Simulation summary

When TiRu₃ [I4/mmm, No. 139] is calculated with PET-OMAD-S (machine-learned potential), the ΔEf is -0.18 eV per atom. We ran r2SCAN meta-GGA on Cs₂LiAlF₆ [Fm3̄m, No. 225] and found that its ΔEf is -3.38 eV per atom. When Sr3SnSe4 [Fmm2] is calculated with r2SCAN+rVV10, the ΔEf is -1.90 eV per atom. When Ga3As2Sb [I-4m2] is calculated with PET-OMAD-S (machine-learned potential), the ΔEf is -0.23 eV per atom.